r²SCAN predicts that Ni13In9 with 5/13 substitution of Ni atoms by Ag and 3/9 substitution of In atoms by Sb (remark: it fails the test of stability) has a volume change on forming from the elements of -13.0 %, a heat of formation of -0.0536 eV/atom and an energy above competing phases of 0.12 eV/atom.

r²SCAN predicts that CoAl has a volume change on forming from the elements of -15.1 %, a heat of formation of -104.4 kJ/mol, an energy above competing phases of -48 kJ/mol, a Young's modulus of 284 GPa, a bulk modulus of 195 GPa and a shear modulus of 113 GPa.

r²SCAN gives Pd3In7 a volume change on forming from the elements of -6.39 %, a heat of formation of -447.7 kJ/mol, an energy above competing phases of -41.6 kJ/mol, a Young's modulus of 122.300 GPa, a bulk modulus of 86.8 GPa and a shear modulus of 48.3 GPa.

r²SCAN gives Ag3In with 2 of 5 In atoms replaced by Sb (remark: it fails the test of stability) a volume change on forming from the elements of -6.37 %, a heat of formation of 0.00130 eV/atom and an energy above competing phases of 0.060 eV/atom.

r²SCAN gives AgZn a volume change on forming from the elements of -2.30 %, a heat of formation of -5.98 kJ/mol, an energy above competing phases of -0.40 kJ/mol, a Young's modulus of 63.0 GPa, a bulk modulus of 108 GPa and a shear modulus of 22 GPa.

r²SCAN predicts that Ni5Ga3 with 5/15 substitution of Ni atoms by Cu and 4/9 substitution of Ga atoms by Zn has a volume change on forming from the elements of -11.5 %, a heat of formation of -0.252 eV/atom and an energy above competing phases of 0.0103 eV/atom.

r²SCAN predicts that Cu10Sn3 has a volume change on forming from the elements of -8.57 %, a heat of formation of 2.46 kJ/mol, an energy above competing phases of 32 kJ/mol, a Young's modulus of 135 GPa, a bulk modulus of 128 GPa and a shear modulus of 51 GPa.

r²SCAN predicts that Cu6Sn5 with 4/12 substitution of Cu atoms by Pd and 5/10 substitution of Sn atoms by Al (remark: it fails the test of stability) has a volume change on forming from the elements of -0.702 %, a heat of formation of -0.274 eV/atom and an energy above competing phases of 0.12 eV/atom.

r²SCAN gives PtAl with Pd on 6 of 12 Pt sites a volume change on forming from the elements of -6.91 %, a heat of formation of -1.04 eV/atom and an energy above competing phases of -0.017 eV/atom.

r²SCAN predicts that Ag9In4 with Pt on 7 of 36 Ag sites and Sb on 3 of 16 In sites (remark: it fails the test of stability) has a volume change on forming from the elements of -6.87 %, a heat of formation of -0.144 eV/atom and an energy above competing phases of 0.10 eV/atom.

r²SCAN gives AuSn with 2/10 substitution of Au atoms by Pd and 2/10 substitution of Sn atoms by Al a volume change on forming from the elements of 0.945 %, a heat of formation of -0.298 eV/atom and an energy above competing phases of 0.042 eV/atom.

r²SCAN gives CoSn with 4 of 12 Co atoms replaced by Fe (remark: it fails the test of stability) a volume change on forming from the elements of -9.38 %, a heat of formation of -0.0194 eV/atom and an energy above competing phases of 0.0625 eV/atom.

r²SCAN predicts that AgAl with 2 of 10 Al atoms replaced by In has a volume change on forming from the elements of -1.22 %, a heat of formation of 0.0183 eV/atom and an energy above competing phases of 0.050 eV/atom.

r²SCAN predicts that Cu5Sn4 with 7 of 15 Cu atoms replaced by Au has a volume change on forming from the elements of -2.45 %, a heat of formation of -0.0893 eV/atom and an energy above competing phases of 0.034 eV/atom.

r²SCAN gives Co2Zn11 a volume change on forming from the elements of -4.39 %, a heat of formation of -87.8 kJ/mol, an energy above competing phases of -32 kJ/mol, a Young's modulus of 149 GPa, a bulk modulus of 115 GPa and a shear modulus of 58 GPa.

r²SCAN predicts that PtAl2 has a volume change on forming from the elements of 9.19 %, a heat of formation of -279.6 kJ/mol, an energy above competing phases of -8.7 kJ/mol, a Young's modulus of 120 GPa, a bulk modulus of 142 GPa and a shear modulus of 44 GPa.